Simulation summary

crystal & space group & system & experiment & method & result \\
\hline
monoclinic ordered K1.5Li0.5PaS3 & C2/m & - & - & r2SCAN+rVV10 & mean Bader basin volume (K) 20.9 Å³; mean Bader basin volume (Li) 4.4 Å³; mean Bader basin volume (Pa) 20.4 Å³; mean Bader basin volume (S) 34.2 Å³ \\
wurtzite gallium mononitride & P6_3mc & +2% biaxial strain in the (10-10) plane, other dimensions held & unstrained GaN (2H, P63mc): band gap 3.39 eV (300 K) & PBEsol+D3 & calculated band gap 1.60 eV \\
monoclinic ordered Ta0.5Nb0.5PtGa & Pm & - & - & r²SCAN & distance to the next valence band 0.00 eV \\
ordered Hf0.5Zr0.5O2 & P-4m2 & - & - & PET-OMat-S (machine-learned potential) & volume 11.4 Å³ per atom \\